Calculated properties

- hexagonal NaNi$_{4}$O$_{8}$ (No. 194): r²SCAN+U formation energy -0.95 eV per atom
- cubic K$_{6}$Mg$_{3}$As$_{4}$S$_{12}$ (No. 220): hybrid DFT (HSE06) formation energy -0.99 eV per atom